Simulation summary

[DFT-PBEsol] magnesium aluminate spinel (#227): unit cell volume (56 atoms) = 532.5 Å³
[DFT (r2SCAN)] Y8N7F (Fm-3m): conventional cell volume = 936.3 Å³, number of atoms in the cell = 64
[DFT-PBEsol] MnFe2Al (#139): conventional cell volume (Z = 2) = 88.59 Å³, volume per atom = 11.07 Å³
[PET-OMat-S (machine-learned potential)] 2H-ScCuO2 (P63/mmc): unit cell volume (Z = 2) = 104.5 Å³, volume per atom = 13.06 Å³
[PET-OMat-S (machine-learned potential)] ZrTaNbGa9 (#8): volume of the unit cell (24 atoms) = 397.2 Å³
[DFT (r2SCAN)] TaNbRuN3 (#38): conventional cell volume = 131.1 Å³, number of formula units Z = 2
[r²SCAN+D3(BJ)] C26H20N2O4Se4 (#15): volume of the conventional unit cell = 2483 Å³, number of atoms in the cell = 224
[DFT-PBE] rubidium hexafluorotantalate (RbTaF6) (#149): cell volume V = 186.9 Å³, number of atoms in the cell = 8
[DFT (r2SCAN)] NaSi3BO8 (#2): cell volume V = 294.1 Å³, number of formula units Z = 2
[DFT (r2SCAN)] ScSb3Ga4O12 (#3): cell volume V = 260.0 Å³, number of formula units Z = 1
[hybrid DFT (HSE06)] ZrAu7 (Fm-3m): unit cell volume = 579.3 Å³, number of atoms in the cell = 32, volume per atom = 18.10 Å³
[PET-OMat-S (machine-learned potential)] InAlSe3 (#9): unit cell volume (Z = 4) = 570.1 Å³